- hexagonal Hf4C2PS (P-6m2): r2SCAN meta-GGA unit cell volume (Z = 1) 120.1 Å³, volume per atom 15.01 Å³
- monoclinic CoY2Ge2 (C2/m): DFT (PBE) volume of the conventional unit cell (Z = 4) 398.0 Å³
- monoclinic W3N5 (Cm): r2SCAN meta-GGA volume of the unit cell 989.8 Å³, number of formula units Z 12
- rhombohedral Ca2H2Te3 (R-3m): r2SCAN+rVV10 volume of the unit cell (hexagonal axes) 589.3 Å³, number of formula units Z 3